Calculated properties

With r2SCAN, we obtain for Mo$_4$Rh (R$\bar{3}$m) a unit cell volume (hexagonal axes, 15 atoms) of 230.2 Å³.

With PBE, we obtain for BaMnSb$_2$ (I4/mmm) a unit cell volume of 488.0 Å³ and a number of formula units Z of 4.

With PBEsol, we obtain for CN$_2$Ti$_3$ (P$\bar{3}$m1) a unit cell volume (Z = 1) of 56.96 Å³.

Calculations on CeCuOS (P4/nmm) with HSE06 yield a volume of the conventional unit cell of 132.9 Å³, a number of formula units Z of 2 and a volume per atom of 16.62 Å³.

Calculations on Sr16SnV7O32 (P-1) with r2SCAN+U yield a unit cell volume (Z = 1) of 752.6 Å³ and a volume per atom of 13.44 Å³.

With PBEsol, we obtain for CoRe$_3$ (P6$_3$/mmc) a volume of the unit cell of 107.2 Å³ and a number of atoms in the cell of 8.

With PBEsol, we obtain for Lu$_2$Se$_4$Sr (Fd$\bar{3}$m) a unit cell volume of 1687 Å³ and a number of atoms in the cell of 56.

With PET-OMAD-S (machine-learned potential), we obtain for AgAuC$_4$N$_4$ (P2/c) (remark: doubtful: it relaxed to a cell whose proportions differ from the given one's by over 8%) a unit cell volume (Z = 2) of 385.1 Å³ and a volume per atom of 19.25 Å³.